Simulation summary

Calculations on Co<sub>3</sub>Zn<sub>2</sub>O<sub>8</sub> (space group P6<sub>3</sub>mc) with SevenNet-0+D3(BJ) (machine-learned potential) yield a volume of the conventional unit cell (Z = 2) of 256.9 Å³ and a volume per atom of 9.879 Å³. With DFT-r2SCAN, we obtain for Zr2Co3Ga (space group P63/mmc) a volume of the conventional unit cell (Z = 2) of 176.2 Å³. Calculations on CrGe2 (space group Fmmm) with vdW-DF3-opt1 yield a volume of the conventional unit cell of 163.4 Å³ and a number of atoms in the cell of 12. With DFT-PBE, we obtain for Mo<sub>3</sub>RuNi<sub>2</sub>Si<sub>3</sub> (space group P3m1) a volume of the conventional unit cell (9 atoms) of 136.9 Å³. Calculations on Fe10CoPd (space group C2/m) with DFT-PBEsol yield a volume of the conventional unit cell (24 atoms) of 275.7 Å³. With DFT-PBEsol, we obtain for InGaAl2O6 (space group Pm) a volume of the conventional unit cell of 135.3 Å³ and a number of formula units Z of 1. With OFR2, we obtain for bcc aluminum a volume of the conventional unit cell (2 atoms) of 32.34 Å³. With DFT-HSE06, we obtain for AuAgS<sub>4</sub> (space group P2/c) a volume of the conventional unit cell (Z = 2) of 256.4 Å³. Calculations on Mo2ZrSnS8 (space group P2/m) with r2SCAN+rVV10 yield a volume of the conventional unit cell (12 atoms) of 246.7 Å³. With rVV10, we obtain for Zr<sub>2</sub>SSe<sub>3</sub> (space group C2/m) a volume of the conventional unit cell of 610.2 Å³ and a number of formula units Z of 4. With WC, we obtain for NaScSSe (space group P3m1) a volume of the conventional unit cell (Z = 1) of 94.26 Å³. With HISS, we obtain for BaSrBiCl (space group Cm) a volume of the conventional unit cell of 308.7 Å³ and a number of atoms in the cell of 8. Calculations on europium(II) fluoride (space group Fm-3m) with DFT-r2SCAN yield a volume of the conventional unit cell of 195.8 Å³ and a number of formula units Z of 4. Calculations on K<sub>2</sub>PdPo<sub>2</sub> (space group Immm) with r2SCAN+rVV10 yield a volume of the conventional unit cell of 340.9 Å³ and a number of formula units Z of 2. With DFT-r2SCAN, we obtain for La4AmN5 (space group I4) a volume of the conventional unit cell (Z = 2) of 363.6 Å³. With BEEF-vdW, we obtain for La<sub>2</sub>Ag<sub>3</sub>Pd (space group Pmm2) a volume of the conventional unit cell (6 atoms) of 151.0 Å³. With SevenNet-0 (machine-learned potential), we obtain for FeCoPtNi (space group P2/m) a volume of the conventional unit cell (Z = 1) of 49.30 Å³. With DFT (LDA), we obtain for TiCrC<sub>2</sub> (space group P4/mmm) (remark: doubtful) a volume of the conventional unit cell of 35.35 Å³, a number of formula units Z of 1 and a volume per atom of 8.837 Å³. With DFT-PBEsol, we obtain for antiperovskite Mn<sub>3</sub>GaC a volume of the conventional unit cell (Z = 1) of 53.26 Å³. Calculations on PbTiCl<sub>6</sub> (space group R3) with PBE+D3(BJ) yield a volume of the conventional unit cell (hexagonal axes, Z = 3) of 652.8 Å³. With DFT-r2SCAN, we obtain for Hg<sub>2</sub>Zn<sub>2</sub>S<sub>3</sub>Se (space group P3m1) a volume of the conventional unit cell of 187.1 Å³ and a number of formula units Z of 1. Calculations on SnPbGe2 (space group Pmc21) with PBEsol+D3(BJ) yield a volume of the conventional unit cell (8 atoms) of 234.4 Å³ and a volume per atom of 29.30 Å³. With DFT-PBEsol, we obtain for Ti7Cr6 (space group R-3m) a volume of the conventional unit cell (hexagonal axes, 39 atoms) of 541.8 Å³. With DFT-PBEsol, we obtain for CaAg<sub>2</sub>SiSe<sub>4</sub> (space group I-42m) a volume of the conventional unit cell of 371.2 Å³, a number of formula units Z of 2 and a volume per atom of 23.20 Å³.